With MACE-MPA-0 (machine-learned potential), we obtain for NbRuIrCo (Pmmm) (+0.8% biaxial strain in the (001) plane) a volume of 14 Å³/atom. With r2SCAN+rVV10, we obtain for Au2Sn (P-3m1, No. 164) a calculated band gap of 0.0 eV. Calculations on Ti6CuSb2 (P-62m, No. 189) with r²SCAN yield a plasma frequency of 2.36 eV, a rms Fermi velocity of 2.24 ×10⁵ m/s, a resistivity times mean free path of 20.8 ×10⁻¹⁶ Ω m², a lowest plasma frequency of 1.22 eV, a highest plasma frequency of 3.70 eV and a resistivity times mean free path along best axis of 8.77 ×10⁻¹⁶ Ω m². With HSE06 + spin-orbit coupling, we obtain for SrSn2As2 (R-3m, No. 166) a undoped Seebeck coefficient with scattering by density of states (300 K) of -5 μV/K, a undoped Seebeck coefficient with scattering by density of states (600 K) of 33 μV/K and a undoped Seebeck coefficient with scattering by density of states (900 K) of 40 μV/K. With r2SCAN with HSE06 band edges, we obtain for the Sb vacancy in kyawthuite (BiSbO4) a zero phonon line (electron capture at charge -2) of 2.21 eV, a relaxation energy (electron capture at charge -2) of 0.75 eV, a mean phonon energy (electron capture at charge -2) of 80 meV, a lower bound on the Huang Rhys factor (electron capture at charge -2) of 9.3, a classical barrier to nonradiative capture (electron capture at charge -2) of 0.71 eV and an emission peak if radiative (electron capture at charge -2) of 1.46 eV. Calculations on Sn on Ba's site in Ba3Sn2O7 (I4/mmm) (site 4e at 0 0 0.19) with HSE (remark: further charges may be stable) yield a transition level above valence band (+2/0) of 1.99 eV and a transition level below conduction band (+2/0) of 1.55 eV. With r2SCAN+rVV10 with HSE06 band edges, we obtain for a cubic cobalt aluminide (100)/C-type dysprosium oxide (110) Schottky contact (remark: this method failed a lab check: a barrier's change between two metals on one substrate; 4f levels left out) an electron barrier of 1.71 eV and a hole barrier of 3.78 eV. Calculations on Cu2SnGeO6 (Pmm2, No. 25) with PBEsol+SOC (remark: not the ground state) yield a density of states within about 0.4 eV of the Fermi level of 0.254 states/eV per atom, a largest spin moment on one atom of 0.504 μB and a largest orbital moment on one atom, in size of 0.046 μB. Calculations on a (112)-oriented surface of PtGa (P4/mmm, No. 123) with r²SCAN yield a work function of 4.7 eV. Calculations on Rb3Ta2NCl10 (I4/mmm) with r2SCAN+rVV10 yield an energy above hull of 0.0 meV/atom, a cohesive energy of 4.26 eV/atom, a density of 3.65 g/cm³ and a formation energy with spin-orbit coupling of -1.943 eV/atom. Calculations on Mg2Cu9In (R-3m) with r²SCAN yield an interband ε2 (0.5 eV) of 123, an interband ε2 (0.75 eV) of 44, an interband ε2 (1 eV) of 25, an interband ε2 (1.25 eV) of 14, an interband ε2 (1.5 eV) of 7.6 and an interband ε2 (2 eV) of 7.7. Calculations on Fe2Ga2Si (C2/m, No. 12) with r²SCAN (remark: doubtful: the cells may be in different spin or electronic states, so their differences needn't come from the stated change) yield a lattice constant a of 6.742 Å, a lattice constant b of 3.895 Å, a lattice constant c of 4.919 Å, a density of 7.179 g/cm³, a mean distance to the nearest neighbour of 2.377 Å and a mean distance from Si to its 6 nearest neighbours of 2.332 Å.